Computed values

At the DFT (r2SCAN) level, tetragonal Mg₅Ga₃ [I4/mcm] shows a D_calc of 3.47 g/cm^3, an atomisation energy per atom of 2.25 eV per atom and a DOS at EF of 0.384 per eV per atom.
At the r²SCAN+rVV10 level, Al3RhO6 [P-1] (no spin) shows a D_calc of 5.16 g/cm^3 and an atomisation energy per atom of 6.13 eV per atom.
According to DFT-PBE, cubic NaZnF₃ [Pm-3m] has a D_calc of 3.63 g/cm^3, an energy above the convex hull of competing phases of 67 meV/atom and an atomisation energy per atom of 3.56 eV per atom.
According to DFT (r2SCAN), orthorhombic KCaPdSb [Pnma] has a D_calc of 4.50 g/cm^3, an energy above the convex hull of competing phases of 88 meV/atom and an atomisation energy per atom of 3.15 eV per atom.
At the r²SCAN+rVV10 level, orthorhombic NaC₇ [Cmmm] shows a D_calc of 2.06 g/cm^3, an atomisation energy per atom of 6.85 eV per atom and a DOS at EF of 0.24 per eV per atom.
According to DFT-PBE, LiMgSi3N5 [P21] has a D_calc of 3.02 g/cm^3, an energy above the convex hull of competing phases of 70 meV/atom and an atomisation energy per atom of 5.38 eV per atom.
At the r²SCAN+rVV10 level, rhombohedral BiCd₃I₃ [R3m] shows a D_calc of 5.66 g/cm^3, an energy above the convex hull of competing phases of 66 meV/atom and an atomisation energy per atom of 1.95 eV per atom.
According to DFT (r2SCAN), cubic LaI₂ [Fm-3m] has a D_calc of 5.391 g/cm^3, a mean distance to the closest neighbouring atom of 3.399 Å, an a-axis length of 7.851 Å and an I-site bond length averaged over the 4 nearest neighbours of 3.399 Å.
According to DFT (r2SCAN), tetragonal Sr₂CaF₆ [I4/mmm] has a D_calc of 3.98 g/cm^3, an energy above the convex hull of competing phases of 14 meV/atom and an atomisation energy per atom of 5.44 eV per atom.
At the r²SCAN+rVV10 level, monoclinic VO₂F [P2₁/m] shows a D_calc of 3.60 g/cm^3 and an atomisation energy per atom of 5.54 eV per atom.
According to r²SCAN+rVV10, hexagonal NbMo₃Tc₃ [P-6m2] has a D_calc of 10.23 g/cm^3, an energy above the convex hull of competing phases of 149 meV/atom, an atomisation energy per atom of 6.36 eV per atom and a DOS at EF of 1.00 per eV per atom.
At the DFT-PBE level, Cs4BaMnSe4 [I-4] shows a D_calc of 4.18 g/cm^3, an energy above the convex hull of competing phases of 121 meV/atom and an atomisation energy per atom of 3.02 eV per atom.
According to DFT-PBEsol, orthorhombic In₃GaP₂Sb₂ [Fmm2] has a D_calc of 5.288 g/cm^3, a mean distance to the closest neighbouring atom of 2.534 Å, an a-axis length of 8.561 Å, a cell length b of 8.645 Å, a c lattice constant of 12.21 Å and an avg. distance from Ga to its 4 NNs of 2.516 Å.
At the r²SCAN+rVV10 level, triclinic TlRe₃Te₄Cl₂ [P-1] shows a D_calc of 8.49 g/cm^3, an energy above the convex hull of competing phases of -2 meV/atom and an atomisation energy per atom of 4.40 eV per atom.
At the r²SCAN+rVV10 level, KBa2Pt [P3m1] shows a D_calc of 4.02 g/cm^3, an atomisation energy per atom of 3.35 eV per atom and a DOS at EF of 0.59 per eV per atom.
At the DFT-PBE level, LiFeS2 [I-42d] shows a D_calc of 2.69 g/cm^3, an energy above the convex hull of competing phases of 82 meV/atom and an atomisation energy per atom of 3.92 eV per atom.
According to DFT-PBEsol, Nb₂InC MAX phase has a D_calc of 8.381 g/cm^3, a mean distance to the closest neighbouring atom of 2.384 Å, an a-axis length of 3.158 Å, a c lattice constant of 14.34 Å and a Nb-site bond length averaged over the 3 nearest neighbours of 2.174 Å. In the lab, Nb2InC (P63/mmc) shows a density of 8.3 g/cm³ and a = 3.17, c = 14.37 Å.
At the DFT-PBE level, rhombohedral TaB₂ [R-3m] shows a D_calc of 11.41 g/cm^3, an energy above the convex hull of competing phases of -43 meV/atom, an atomisation energy per atom of 7.54 eV per atom and a DOS at EF of 0.10 per eV per atom. Experiment gives TaB2 (P6/mmm) a density of 12.58 g/cm³. Experiment gives TaB2 (hexagonal, P6/mmm) a cohesive energy of 7.37 eV per atom (atomization energy from thermochemical data at 298 K).
According to r²SCAN+rVV10, KZnAs [P63/mmc] has a D_calc of 3.87 g/cm^3, an energy above the convex hull of competing phases of -100 meV/atom and an atomisation energy per atom of 2.48 eV per atom.
According to DFT (r2SCAN), orthorhombic CrNiP₄ [P2₁2₁2] (no spin) has a D_calc of 4.81 g/cm^3, an atomisation energy per atom of 3.90 eV per atom and a DOS at EF of 0.38 per eV per atom.
According to r²SCAN+rVV10, rhombohedral Cs₂LiScCl₆ [R-3m] has a D_calc of 3.28 g/cm^3, an energy above the convex hull of competing phases of -23 meV/atom and an atomisation energy per atom of 3.99 eV per atom.
At the DFT (r2SCAN) level, monoclinic Rb₂Au₂Cd [C2/c] shows a D_calc of 7.02 g/cm^3, an energy above the convex hull of competing phases of 20 meV/atom, an atomisation energy per atom of 2.15 eV per atom and a DOS at EF of 0.40 per eV per atom.
According to DFT-PBE, rhombohedral Eu₃(PO₄)₂ [R-3m] has a D_calc of 6.26 g/cm^3 and an atomisation energy per atom of 5.69 eV per atom.
According to DFT (r2SCAN), tetragonal YHfCu₂In [P4₂/mnm] has a D_calc of 8.88 g/cm^3, an energy above the convex hull of competing phases of 29 meV/atom, an atomisation energy per atom of 4.47 eV per atom and a DOS at EF of 0.33 per eV per atom.